DFT results

r2SCAN meta-GGA gives Bi6O12Ru (P-1, #2) a shear modulus of elasticity of 24.7 GPa, a Young's modulus (Y) of 67.2 GPa, a ν of 0.36, a calculated density of 9.02 g/cc, a bulk modulus (K) of 79.1 GPa and a Ranganathan–Ostoja-Starzewski anisotropy index of 5.6.
HSE06 hybrid DFT predicts that kesterite-type Cu2GeTe4Zn (-2% uniaxial strain parallel to [100]) has a calculated Eg of 0.50 eV.
r2SCAN meta-GGA gives ordered BeSiAs1.5P0.5 (C2, #5) a largest component of the Pockels tensor of 1.00 pm/V, a maximum electro-optic figure of merit n³r of 29.2 pm/V and a max. EO figure of merit n³r/εr (εr parallel to the field) of 2.79 pm/V.
r2SCAN meta-GGA gives Ga3SrZn2 (P6/mmm, #191) a R(450 nm) of 71 %, a R(550 nm) of 61 %, a R(633 nm) of 67 % and a R(650 nm) of 67 %.
r2SCAN meta-GGA predicts that CNi6Sc2 (Fm-3m, #225) has an unscreened intraband plasma energy of 2.53 eV, a ħω of the lowest plasmon of 14.58 eV, a quasi-static Q_LSPR (−ε1/ε2) at 633 nm of 0.01, a solar absorptance at zero transmittance of 45 %, a luminous transmittance of a 10 nm thick film of 26 % and a ⟨ε2^inter⟩ (800–2500 nm) of 36.
r2SCAN+U gives a random alloy of Zn0.375Mg0.625V2O4 (I41/a) a mixing enthalpy of -0.4 meV atom⁻¹, an alloy interaction parameter of -0.011 eV per shared site, a total spin moment per atom of 0.00 μB/atom, a calculated density of 4.57 g/cc and a departure of the cell volume from Vegard's law (positive if larger) of 0.0 %.
r2SCAN+U shifted to the HSE06 gap predicts that Na2CuMnCl6 (P1) has a 589 nm refractive index along an indicatrix axis inclined at 69° to a of 1.67, a 589 nm refractive index for polarization 25° off the c-axis of 1.81 and a RI at 589 nm (vibration direction 30° from b) of 2.00.
r2SCAN+rVV10 gives ordered WTe0.5Se1.5 (Pm, #6) a layer exfoliation energy of 19.6 meV Å⁻², an E_exfoliation of 66 meV atom⁻¹ and an interlayer binding energy for an energetically more favourable stacking of 20.1 meV Å⁻².
r2SCAN+U gives CoGaO4Rh (P4_122, #91) an electron effective mass in the ab plane of 0.57 m_0 and an electron effective mass along c of 3.9 m_0.
r2SCAN+rVV10 predicts that FrH3Rb2 (P-3m1, #164) has a calculated direct band gap of 2.62 eV, a bandgap calculated with spin–orbit coupling (SOC) of 2.61 eV and a calculated direct band gap with SOC of 2.61 eV.
r2SCAN meta-GGA gives Ta2VSnC2S2 (R-3m) a total magnetic moment per atom of 0.00 μB/atom.
r2SCAN+rVV10 gives C14H19NO (C2, #5) an occupation n_2p per N atom of 4.2 and an occupied N 2p band centre relative to the VBM of -5.02 eV.